Q: What does PBEsol give for ordered Cd0.25Zn0.75Te0.25S0.25Se0.5 (Amm2, orthorhombic)?
A: The volume of the conventional unit cell is 388.6 Å³ and the number of atoms in the cell is 16.

Task: estimate the PET-OMAD-S (machine-learned potential) result for Mg2HfTiN4 (P1).
Answer: volume of the conventional unit cell (24 atoms) 250.3 Å³